First-principles data

Calculations on ScGaIn2O6 (R3) with r²SCAN yield a unit cell volume (hexagonal axes, 30 atoms) of 349.6 Å³.

Calculations on CrLa2MgO6 (R-3, rhombohedral) with GGA-PBEsol yield a cell volume V (hexagonal axes, 30 atoms) of 345.7 Å³.

With SG4, we obtain for Al2CoCu2PtTa2 (P-4m2, tetragonal) a cell volume (8 atoms) of 111.7 Å³ and a volume per atom of 13.97 Å³.

With PBE+D3(BJ), we obtain for HfSe4Ta (C2/m, monoclinic) a cell volume of 268.8 Å³ and a number of formula units Z of 2.